Computed values

Calculations on Ag$_{2}$CuAlSe$_{4}$ [I$\bar{4}$] (uniaxial strain ε = +3.6% along [001]) with HSE yield a D(E) averaged from about 0.2 eV below to about 0.2 eV above E$_{F}$ of 0.610 states/eV per atom.
With HSE, we obtain for BiAs$_{2}$S$_{4}$ [P1] a high-frequency dielectric constant of 8.88, an index of refraction (n) of 2.98, a birefringence Δn of 0.373, a sub-bandgap reflectance of 0.247 and an optical polarizability of 29.8 Å³ per formula unit.
Calculations on Y$_{2}$W$_{2}$C$_{3}$ [C2/m] with r²SCAN yield a 46 component of the elastic stiffness tensor in Voigt notation of -14.3 GPa.
With r²SCAN, we obtain for B on Ge's site next to interstitial F in diamond-cubic Ge [Fd-3m] a (0/−2) charge transition level above the VBM of 0.42 eV.
With GAM, we obtain for Cs$_{2}$InF$_{5}$ [P4/mmm] (+1.5% biaxial (001) strain at constant perpendicular cell length) a calculated smallest direct gap of 5.032 eV.
With r²SCAN, we obtain for Sr4RhTi3O12 [C2/m] a shortest Ti–O bond length of 1.93 angstrom, a shortest Rh–O bond length of 1.96 angstrom and a shortest Sr–O bond length of 2.65 angstrom.
With r²SCAN, we obtain for Y$_{13}$In$_{2}$ [P$\bar{1}$] a V$_{zz}$ at the In nucleus of -4.50 ×10²¹ V/m², an EFG asymmetry parameter η at the In site of 0.51, an unsigned quadrupole coupling constant (QCC) of In of 83.9 MHz and a highest nuclear quadrupole resonance frequency of indium of 13.7 MHz.
With r²SCAN, we obtain for LiTa3O8 [C2/c] a % change in a per 1% change in cell volume of 0.32, a percent change in lattice parameter b per 1% change in volume of 0.38 and a per cent change in c-axis length for a unit-cell volume change of 1 per cent of 0.30.
With r²SCAN+rVV10, we obtain for FrCeZnTe3 [Cmcm] a Ce-site μ$_{spin}$ magnitude (incl. SOC) of 1.04 μ_B.
Calculations on SrPtSb [P-6m2] with PBEsol + spin-orbit coupling yield a superconducting gap Δ of 0.14 meV, a relative spread of SC gap values of 65 %, a London magnetic penetration depth of 53 nm, a coherence length in the superconducting state of 670 nm, a renormalized Sommerfeld coefficient γ$_{0}$(1 + λ$_{ep}$) of 5.3 mJ/(K² mol of formula units) and a density of states at the Fermi level for both spins of 0.49 per eV per atom.
Calculations on V$_{4}$O$_{5}$(PO$_{4}$)$_{2}$ [P1] with r²SCAN+U yield a maximum on-site magnetic moment of 0.82 μ_B, a saturation magnetisation μ_0M_s of 0.23 T and a min(E$_{non}$-FM) − E$_{FM}$ of 2 meV per magnetic atom.
Calculations on AlInP$_{2}$(112) [P$\bar{4}$m2] [zincblende (110)] with a CuInSe$_{2}$(110) [I$\bar{4}$2d] overlayer, fit 2 with HSE (remark: not checked against measurements) yield a band offset VBM(CuInSe$_{2}$) − VBM(AlInP$_{2}$) of 0.37 eV and a band offset CBM(CuInSe$_{2}$) − CBM(AlInP$_{2}$) of -1.08 eV.
Calculations on rhombohedral vanadium trioxide with vdW-DF-cx yield a site-resolved spin magnetic moment of V of 0.82 μ_B. In the lab, it shows an ordered moment of 1.2 μB (for V).
With mBEEF, we obtain for TaSb [P2$_{1}$3] a D(E) averaged from about 0.4 eV below to about 0.4 eV above E$_{F}$ of 0.651 states/eV per atom.
Calculations on PbRhIO$_{6}$ [P312] with r²SCAN shifted to the HSE06 gap + spin-orbit coupling yield a calculated absorption edge offset above E$_{g}$ of 0.57 eV, a direct-transition absorption onset at α = 10 × 10⁴ cm⁻¹ of 3.16 eV, a direct absorption coefficient at 589 nm of 0.00 per μm and a theoretical maximum power conversion efficiency of a 0.5 μm thick solar cell from direct absorption of 6.4 %.
With HSE06 + spin-orbit coupling, we obtain for electrons in Na3TlO2 [Pnma] a S (600 K, doping 1e+18 cm⁻³) of -606 μV K⁻¹, a S (600 K, doping 1e+19 cm⁻³) of -408 μV K⁻¹, a S (600 K, doping 1e+20 cm⁻³) of -215 μV K⁻¹ and a S (600 K, doping 1e+21 cm⁻³) of -60 μV K⁻¹.
With PET-OMat-S (machine-learned potential), we obtain for zinc-blende gallium mononitride (uniaxial strain ε = +3% along [111]) a strain energy of 10.63 meV atom⁻¹ and a uniaxial stress (+ tensile, − compressive) of 9.775 GPa.
Calculations on Co$_{16}$Cu$_{36}$Y$_{31}$Zr$_{17}$ metallic glass with r²SCAN (remark: a learned potential made the glass) yield a density (d) of 6.474 g/cm³, a mean coordination number ⟨r⟩ of 11.853, an average bond length of 2.997 angstrom and a formation energy of -0.079 eV/atom.
With r²SCAN+rVV10, we obtain for amorphous silicon titanium oxide (Ti/(Si+Ti) = 0.11) (remark: a learned potential made the glass) a Cahill-Watson-Pohl minimum thermal conductivity at T = 300 K of 1.0 W/(m K), a high-temperature limit of the Cahill-Pohl minimum thermal conductivity of 1.1 W/(m K), a v$_{L}$ of 5.54 km s⁻¹ and a shear-wave velocity V$_{S}$ of 3.30 km s⁻¹.
With GGA-PBEsol, we obtain for Sr$_{3}$NbFe$_{2}$O$_{9}$ [P$\bar{3}$m1] a Debye temperature Θ$_{D}$ from the average sound velocity of 582.9 K.
With GGA-PBEsol, we obtain for KNa$_{2}$TlBrCl$_{3}$ [Pm] ((001) in-plane biaxial strain of +3%) (remark: without LO-TO splitting) a highest optical phonon frequency at Γ of 160 1/cm.
With r²SCAN, we obtain for ordered AlAs$_{0.5}$P$_{0.5}$ [P$\bar{4}$m2] (at a temperature of 300 K) an intragrain lattice thermal conductivity along a for a grain size of 100 nm of 23 W/(m K), a lattice thermal conductivity along the b axis within a single 100 nm grain of 23 W/(m K) and a κ$_{L}$ ∥ c (within one 100 nm grain) of 16 W/(m K).
With PBEsol+DMFT, we obtain for TaCoIrAl [Pmmm] a highest long-lived on-site d-electron moment in the paramagnetic (PM) phase of 0.440 μ_B, a largest unscreened (instantaneous) d-shell local moment of 1.473 μ_B and an effective mass enhancement of 1.434.
Calculations on C12H15N3O7S [P21] with r²SCAN+rVV10 yield an energy separation between the two highest valence bands of 0.00 eV.